First-principles data

r2SCAN gives the (110) facet of tetragonal PtZn$_4$ (I4/m) a surface energy per unit area of 1.27 J/m^2.
PBEsol+SOC predicts that tetragonal Ni$_3$FePt$_4$ (P4/mmm) has a total magnetic moment per atom of 0.74 μB per atom.
r2SCAN predicts that Ca4Ni3Ga (Pmm2) has a bulk modulus B of 44 GPa.
r2SCAN+rVV10 predicts that LaSe(100) on top of NbGe$_2$(0001) has a work of separation (WoS) of 2.07 J/m^2, a shortest interfacial contact distance of 2.82 Å and a contact potential difference (CPD) of -1.95 eV.
r2SCAN gives monoclinic Bi3HfNbO9 (P21) a shear elastic modulus of 55.2 GPa, an elastic modulus of 131 GPa, a ν of 0.19, a crystallographic density D$_x$ of 8.73 g/cc, a K of 70.0 GPa and an A$_U$ of 0.25.
r2SCAN with the coupling to phonons gives TiVC2 (R-3m) (spin-orbit: if heavy) a r2SCAN electronic specific heat coefficient γ, including any spin-orbit correction of 5.73 mJ/(mol K²).
r2SCAN predicts that cubic V$_6$CoGa (Pm$\bar{3}$) has a V-3d N(E$_F$) per eV per V atom of 1.28, a Co-3d N(E$_F$) per eV per Co atom of 0.66, a Ga-4s N(E$_F$) per eV per Ga atom of 0.031 and a Ga-4p N(E$_F$) per eV per Ga atom of 0.15.
r2SCAN predicts that FrRb2PdF5 (P4/mbm) has an electron effective mass m* of 48.00 m_0.
r2SCAN gives the (110) facet of pyrite-type RhSe$_2$ (top layer half a layer of Se, then RhSe and Se) a surface energy per unit area of 0.53 J/m^2.
HSE06+SOC predicts that the In$_x$Al$_{1-x}$As (x = 0.1875)–In$_x$Ga$_{1-x}$As (x = 0.25) heterointerface, pseudomorphic on In$_{0.6875}$Al$_{0.3125}$P(001) has a ΔE$_c$ (In$_{0.25}$Ga$_{0.75}$As relative to In$_{0.1875}$Al$_{0.8125}$As) of -0.603 eV, a ΔE$_v$ (In$_{0.1875}$Al$_{0.8125}$As relative to In$_{0.25}$Ga$_{0.75}$As) of -0.463 eV, a computed energy gap of In$_{0.1875}$Al$_{0.8125}$As of 1.957 eV and a computed energy gap of In$_{0.25}$Ga$_{0.75}$As of 0.891 eV.
r2SCAN+rVV10 predicts that amorphous Hf-O-N (N/(N+O) = 0.39) (remark: a learned potential made the glass) has a vibrational specific heat (harmonic, T = 100 K) of 0.108 J g⁻¹ K⁻¹, a vibrational specific heat (harmonic, T = 150 K) of 0.157 J g⁻¹ K⁻¹, a vibrational specific heat (harmonic, T = 200 K) of 0.196 J g⁻¹ K⁻¹, a vibrational specific heat (harmonic, T = 250 K) of 0.225 J g⁻¹ K⁻¹, a vibrational specific heat (harmonic, T = 300 K) of 0.247 J g⁻¹ K⁻¹ and a vibrational specific heat (harmonic, T = 400 K) of 0.275 J g⁻¹ K⁻¹.
r2SCAN+U gives the (100) facet of orthorhombic SrFeSbO$_5$ (Pbam) a surface energy per unit area of 0.77 J/m^2.
PBEsol predicts that RbTlS (R3m) has a computed minimum vertical band gap of 1.629 eV.
r2SCAN gives orthorhombic ordered Ba$_{0.5}$Sr$_{0.5}$Au$_2$ (Immm) a spectral width of the hyperbolic regime of 0.00 eV and a mean imaginary part of the interband dielectric function from 800 to 2500 nm of 13.
SevenNet-l3i5 (machine-learned potential) predicts that rhombohedral Pt$_2$Cu$_3$ (R$\bar{3}$m) (biaxially strained by -1.2% in the (0001) plane) has a lowest optical-branch frequency at the BZ center (negative for an imaginary mode) of 45.05 cm-1.
PBEsol gives monoclinic In$_2$O$_3$ (C2/m) (remark: doubtful) a static dielectric constant ε$_0$ of 17.4.
r2SCAN gives orthorhombic GaVSe$_3$ (Pnma) an E$_{form}$ of -0.84 eV/atom.
r2SCAN predicts that monoclinic Ca$_2$TiO(PO$_4$)$_2$ (Cc) has a bulk modulus B of 108 GPa.
r2SCAN predicts that orthorhombic AgNbO$_3$ (Pbcm) has an average Bader charge of Ag of 0.72 e, an average Bader charge of Nb of 2.87 e and an average Bader charge of O of -1.20 e.
r2SCAN gives monoclinic Ni$_2$Ge (P2$_1$/m) a Ni-3d N(E$_F$) per eV per Ni atom of 0.38, a Ge-4s N(E$_F$) per eV per Ge atom of 0.046 and a Ge-4p N(E$_F$) per eV per Ge atom of 0.20.
r2SCAN shifted to the HSE06 gap predicts that monoclinic Ag$_2$CuRhF$_6$ (P2$_1$/c) has a principal refractive index at 589 nm (axis nearly normal to the ab plane) of 4.81, a 589 nm refractive index along an indicatrix axis inclined at 6° to a of 4.80 and a refractive index n$_b$ at 589 nm of 4.88.
r2SCAN gives the titanium–zirconium anti-site defect pair in orthorhombic ZrTi$_2$N$_4$ (Cmcm) (charge: 0) an energy required to interchange two atoms on nearby lattice sites of 1.19 eV.
r2SCAN predicts that hexagonal TcRu (P$\bar{6}$m2) has a mean Tc Bader volume of 13.6 Å^3 and a mean Ru Bader volume of 14.1 Å^3.
r2SCAN+rVV10 predicts that the CuPd(110)–VC(110) interface has a separation between the metal and substrate slabs of 1.83 Å.
r2SCAN+U+rVV10 gives CoBrF (C2/m) a mean Co Bader volume of 10.6 Å^3, a mean Br Bader volume of 30.8 Å^3 and a mean F Bader volume of 13.6 Å^3.
r2SCAN gives the (112) surface of MgAs4 (P41212) a surface energy per unit area of 0.71 J/m^2.
r2SCAN+rVV10 predicts that Bi2AuSe2 (P21/m) has an imaginary part of the interband dielectric function at 3 eV of 22 and an imaginary part of the interband dielectric function at 5 eV of 6.2.
r2SCAN predicts that tetragonal Cu$_2$InGaS$_4$ (I$\bar{4}$2m) (calculated at 600 K) has a lattice thermal conductivity κ$_L$ of 3.5 W/m·K, a phonon thermal conductivity of the isotopically pure crystal of 3.5 W/m·K, a κ$_L$ at 100 nm grain size of 2.0 W/m·K, a lattice thermal diffusivity α$_L$ of 1.7 mm²/s, a ρc_v of 2.04 MJ/(m³ K) and a heat-capacity-weighted anharmonic phonon linewidth as a percentage of frequency of 5.3.
r2SCAN+rVV10 predicts that monoclinic Ba$_4$AgAsI$_2$ (P2/m) has a computed E$_{gap}$ of 0.00 eV.
HSE06+D3 predicts that orthorhombic AuS$_2$Cl (C222$_1$) (uniaxially strained by -1% along [100]) has a cell parameter a of 8.131 Å, a b-axis lattice constant of 10.97 Å, a unit cell dimension c of 4.504 Å, a crystallographic density D$_x$ of 4.904 g/cc, an average nearest-neighbour interatomic distance of 2.152 Å and a distance from gold to the closest atom in its first coordination shell of 2.331 Å.
r2SCAN predicts that the (01$\bar{1}$) facet of triclinic Mg$_2$V$_2$O$_7$ (P$\bar{1}$) (top layer O, then O, from the bulk band edges) has a surface ionisation energy of 8.59 eV.
r2SCAN, against HSE06's band edges predicts that magnesium replacing indium in orthorhombic In$_2$AlN$_3$ (Cmc2$_1$) has an acceptor level position above E$_v$ of 0.36 eV and a trap depth of the deepest defect level, relative to the nearest band edge of 0.36 eV.